crystal & space group & method & unit cell volume (16 atoms) [Å³] \\
\hline
SnSiP2 & I-42d & MS1 & 345.8 \\